Crystal  Space group  Case  Theory  Remark  Result  experiment
orthorhombic Mg$_{2}$BO$_{3}$F  Pnma, #62  -  r²SCAN  -  band gap's slope at 300 K -1.10 meV/K; band gap's zero point shift -1116 meV; band gap's shift at 300 K -1284 meV; band gap's change from 0 to 300 K -168 meV; mean electronic permittivity 2.50  -
Cu2GaAlSe4  Ama2  -  r²SCAN  -  calculated band gap 0.0 eV  CuAl0.5Ga0.5Se2 (alloy): band gap = 2.21 eV (single crystal, 10 K, from A exciton series, wavelength-modulated reflectivity)
orthorhombic Zn$_{5}$Pd  Amm2, #38  -  HSE06  doubtful: it includes the strain energy of another functional's geometry  formation energy -0.2 eV/atom  -
Y6Bi5Se  C2/m  -  r2SCAN+rVV10  -  reflectance (450 nm) 39 %; reflectance (550 nm) 41 %; reflectance (633 nm) 40 %; reflectance (650 nm) 40 %  -
C18H4CuF10N2O4  P-1  -  r2SCAN+rVV10  -  elastic constant (C11) 19.6 GPa; elastic constant (C12) 12.9 GPa; elastic constant (C13) 14.4 GPa; elastic constant (C22) 46.3 GPa; elastic constant (C23) 10.9 GPa; elastic constant (C33) 27.4 GPa  -
monoclinic PdCuLa$_{2}$O$_{6}$  P2$_{1}$/c, #14  -  r²SCAN  -  site moments (Cu) 0.67 μB; site moments (Pd) -0.08 μB  -
orthorhombic PbGeSi$_{6}$  Amm2, #38  -  GFN1-xTB (tight binding)  -  volume 25 Å³/atom  -
monoclinic Al$_{8}$MoW$_{2}$  C2/m, #12  -  r²SCAN  -  elastic constant (C44) 139 GPa; elastic constant (C55) 123 GPa; elastic constant (C66) 140 GPa; elastic constant (C15) 5.1 GPa; elastic constant (C25) -16.4 GPa; elastic constant (C35) -10.7 GPa  -
tetragonal Al$_{4}$BaSb$_{2}$O$_{12}$  I4/m, #87  -  r²SCAN  -  mean longitudinal polar phonon 65 meV  -
trigonal Hf$_{2}$CN$_{4}$  P$\bar{3}$m1, #164  -  HSE06  -  net magnetic moment 0.0 μB/atom  -
orthorhombic BiPt$_{5}$Pd$_{2}$  Pbam, #55  -  r²SCAN  -  reflectance (450 nm) 61 %; reflectance (550 nm) 65 %; reflectance (633 nm) 67 %; reflectance (650 nm) 68 %  -
trigonal CoTlAsCl$_{6}$  P312, #149  -  r2SCAN+U+rVV10  -  hole mass (in the ab plane) 2.1 m_e; hole mass (along c) 1.2 m_e  -
monoclinic ordered Ta$_{0.125}$Nb$_{0.875}$As$_{0.375}$P$_{0.625}$  C2, #5  neutral Nb on the As site (Nb$_{\mathrm{As}}$) (next to 6 Nb), 32-atom supercell, referenced to the pure elements  GGA-PBEsol  -  formation energy 4.4 eV  -
C7H6N2  P21  -  r2SCAN + SOC  -  valence spin splitting 0.00 meV; conduction spin splitting 0.00 meV  -
monoclinic RhCaSr$_{3}$  C2/m, #12  -  r²SCAN  -  absorption of a small sphere in water (400 to 700 nm) 40 μm²/μm³; absorption of a small sphere in water (700 to 1350 nm) 8.6 μm²/μm³  -
monoclinic LaCN$_{2}$Br  P2$_{1}$/m, #11  for T = 600 K  r²SCAN  -  lattice thermal conductivity (a) 2.3 W/(m K); lattice thermal conductivity (b) 1.9 W/(m K); lattice thermal conductivity (c) 1.5 W/(m K)  -